r²SCAN+U+rVV10 gives Cu5Ga5O10N2 (P2/m) a unit cell volume (Z = 1) of 268.4 Å³ and a volume per atom of 12.20 Å³. PET-OMat-S (machine-learned potential) gives orthorhombic Co2P (dicobalt phosphide) (Pnma) a unit-cell volume (Z = 4) of 128.5 Å³. r2SCAN gives Li3Fe4P4 (P4mm) a cell volume V of 167.6 Å³, a number of atoms in the cell of 11 and a volume per atom of 15.24 Å³. PBE gives cubic InAlO3 (Pm-3m) a cell volume V of 51.18 Å³ and a number of formula units Z of 1.